## CrVO3 (R3c, rhombohedral), start: r²SCAN
spin-polarised G₀W₀@r2SCAN (with r2SCAN+U's spin-orbit coupling added) results
Eg (r²SCAN+G₀W₀+SOC): 1.47 eV
conduction band edge spin splitting (r2SCAN+G0W0 with SOC): 0.00 eV
onset of unoccupied d states measured from the conduction band bottom (G0W0+SOC, r2SCAN starting point): 0.00 eV

## T′-La2CuO4 (I4/mmm, tetragonal), start: r²SCAN
spin-polarised G₀W₀@r2SCAN (with r2SCAN+U's spin-orbit coupling added) results
Eg (r²SCAN+G₀W₀+SOC): 1.64 eV
conduction band edge spin splitting (r2SCAN+G0W0 with SOC): 0.00 eV
onset of unoccupied d states measured from the conduction band bottom (G0W0+SOC, r2SCAN starting point): 0.00 eV